Formula  Symmetry  System  Method  Remark  Result  observed
PdTe  R-3m  -  rev-vdW-DF2  -  calculated VBM–CBM gap 0.00 eV  PdTe (NiAs type, P63/mmc): band gap = 0 eV (a metal, no gap)
Ra2GdNpO6  Fm-3m  -  r2SCAN  -  density-of-states mass of conduction electrons 24 m_0; effective density of states in the conduction band at 300 K 2.9e+21 cm^-3; gap to the next-higher conduction band in the same spin channel 0.00 eV; effective mass of a hole (m*h) 6.5 m_0; hole density-of-states effective mass 5.8 m_0; valence band effective density of states Nv at 300 K 3.5e+20 cm^-3  -
vanadyl trifluoride (VOF3)  P2_1/c  -  r2SCAN+rVV10  -  electron mass 42° off the c-axis 17 m_0  -
Cs4Li2PBi  Amm2  -  HSE06  -  E_form -0.43 eV atom⁻¹  -
BiScO4  Cmmm  -  r2SCAN+rVV10  -  volumetric mass density 6.88 g/cc; cohesive energy 5.20 eV atom⁻¹  -
Pt2B  Fddd  -  r2SCAN  -  imaginary part of the interband dielectric function at 0.5 eV 63; imaginary part of the interband dielectric function at 0.75 eV 44; imaginary part of the interband dielectric function at 1 eV 36; imaginary part of the interband dielectric function at 1.25 eV 30; imaginary part of the interband dielectric function at 1.5 eV 24; imaginary part of the interband dielectric function at 2 eV 19  -
C16H32Co3N6O16S2  P-1  -  r2SCAN+rVV10  -  energy above the convex hull 156 meV/atom; cohesive energy 4.51 eV atom⁻¹; volumetric mass density 2.16 g/cc  -
lithium cesium chromate (CsLiCrO4)  P2_1/c  -  r2SCAN  -  electron Fröhlich coupling constant 15.6; hole–LO-phonon Fröhlich coupling αh 17.7; effective LO phonon energy ħω_LO 27 meV  -
CeB2C2  P4/mbm  -  r2SCAN  -  unscreened Drude plasma energy 3.26 eV; lowest-energy plasmon 17.68 eV; solar absorptance at zero transmittance 57 %; luminous transmittance of a 10 nm thick film 53 %; average interband ε₂ between 800 and 2500 nm 16  -
α-arsenic(III) telluride  C2/m  Sn_As, on the 4i (0.29, 0, 0.86) site  r2SCAN+rVV10 with HSE06 band edges  -  ZPL for capture of a valence-band hole (initial charge state -1) 0.46 eV; reorganisation energy λ for hole capture by a centre of charge -1 0.09 eV; photoluminescence peak energy for radiative recombination of a valence-band hole with the defect in charge state -1 0.37 eV; spectral width of the emission at T = 300 K (h⁺ capture, initial q = -1) 0.16 eV  -
Al6As4O15  P-1  -  HSEsol  -  E_form -2.43 eV atom⁻¹  -
Hf9Ti2Sn5O32  P2  -  HSE06  -  calculated VBM–CBM gap 5.00 eV  -
Hf4RhIr2  R-3m  -  r2SCAN  -  density of states at the Fermi level with spin-orbit coupling 0.62 per eV per atom; cohesive energy with SOC 6.91 eV atom⁻¹  -
CrPt7  Fm-3m  -  PBEsol+DMFT  -  largest local d moment surviving at long times in the paramagnet 4.043 μB; largest unscreened (instantaneous) d-shell local moment 4.176 μB  -
Mg30TiVO32  P4/mmm  -  r2SCAN+U  -  c-axis hole effective mass 9.6 m_0  -
MgLaPd2Ga  I-4m2  Ge substituting for Ga, 1 in 5  r2SCAN  -  DOS near EF (about ±0.4 eV) 0.570 states/eV per atom  -
Na2TlVCl6  P1  -  r2SCAN+U+rVV10 shifted to the HSE06 gap  -  principal refractive index at 589 nm (40° from a) 1.85; refractive index at 22° from [001] at a wavelength of 589 nm 1.88; principal refractive index at 589 nm (53° from a) 1.89  -
NbRhIn  Immm  -  r2SCAN  -  closest Nb–Nb contact distance 2.56 Å; closest Rh–In contact distance 2.66 Å  -
Ba2Ge  Pnma  -  r2SCAN with spin–orbit coupling  The undoped crystal's own electrons and holes change the coefficient by 10 μV/K or more up to 10¹⁸ per cm³ at 300 K, up to 10¹⁹ at 600 K and up to 10²⁰ at 900 K, and the second set's often at heavier doping and lower temperature too. Those values, of which some even have their sign reversed, hang on the gap, and on giving electrons and holes the same relaxation time. r2SCAN usually makes a gap too narrow. HSE06 gives these bands a gap of 0.33 eV  intrinsic σ/τ along the a axis at 300 K 0.025 ×10¹⁸ per Ω m s; intrinsic σ/τ along the a axis at 600 K 0.38 ×10¹⁸ per Ω m s; intrinsic σ/τ along the a axis at 900 K 1.3 ×10¹⁸ per Ω m s; undoped electrical conductivity over relaxation time along the b axis at 300 K 0.053 ×10¹⁸ per Ω m s; undoped electrical conductivity over relaxation time along the b axis at 600 K 0.78 ×10¹⁸ per Ω m s; undoped electrical conductivity over relaxation time along the b axis at 900 K 2.4 ×10¹⁸ per Ω m s  -
Ga2AlN3  Cm  Cm atomic arrangement with 50% mixed pairs  LDA  -  ΔE relative to the Cm ordered structure (44% unlike pairs) -2.579 meV/atom  -
Zr2IrCu  Fm-3m  -  r2SCAN  -  closest Zr–Cu contact distance 2.84 Å; closest Zr–Ir contact distance 2.84 Å  -
MgCd3Te4  I-42m  H_i  HSE06  -  transition level ε(+1/-1) measured from the VBM 1.28 eV; transition level ε(+1/-1) measured down from the CBM 0.73 eV  -
HfSn2Se6  P-31m  ultrathin sheet, 3-layer  HSE12s  -  surface EA 5.67 eV  -
Rh(100)/NaCl(100) stack  -  -  r2SCAN+rVV10 with HSE06 band edges  this method failed a lab check: a barrier's change between two metals on one substrate  n-type Schottky barrier 2.38 eV; p-type Schottky barrier 4.31 eV  -
La2B2O4SeS  Cm  -  r2SCAN  -  cell volume per atom 22.1 Å³/atom  -
Ba2GeSe2S2  P2_1/m  absolute temperature 600 K  r2SCAN+rVV10  -  third-order force as a percentage of the second-order force for classical thermal displacements 27; percentage contribution of four-phonon processes to the scattering of heat-carrying phonons 16; Wigner coherence term as a percentage of total κL 21  -
niobium trisulphide-HP  -  -  r2SCAN+rVV10  -  K0 47 GPa  -
K2LiAlP2  Ibam  -  r2SCAN  -  shear modulus 21.0 GPa; tensile modulus 51.5 GPa; Poisson's ratio σ 0.23; volumetric mass density 2.09 g/cc; bulk modulus B 30.8 GPa; elastic anisotropy index Aᵁ 0.73  -
chalcopyrite silver aluminum disulfide  I-42d  Si_Al  r2SCAN with HSE06 band edges  -  number of singly occupied orbitals in the +1 charge state 0.00; number of singly occupied orbitals in the 0 charge state 1; number of singly occupied orbitals in the -1 charge state 0.00  -
RbKMnF4  I4mm  -  r2SCAN+U shifted to the HSE06 gap  -  refractive index in the long-wavelength limit 1.45; electronic dielectric constant 2.11; n at 589 nm 1.46; static electronic birefringence 0.001; optical birefringence at 589 nm 0.002; Abbe no. 80  -
tetragonal zirconium oxide  -  Pd_Zr  DD-RSH-CAM  -  transition level ε(+4/+3) measured from the VBM 1.32 eV; transition level ε(+4/+3) measured down from the CBM 5.33 eV; transition level ε(0/-1) measured from the VBM 2.78 eV; transition level ε(0/-1) measured down from the CBM 3.88 eV; transition level ε(-1/-2) measured from the VBM 2.85 eV; transition level ε(-1/-2) measured down from the CBM 3.80 eV  -
RbAgMoCl6  P312  -  r2SCAN+U+rVV10  -  closest Mo–Cl contact distance 2.41 Å; closest Ag–Cl contact distance 2.72 Å; closest Rb–Cl contact distance 3.22 Å  -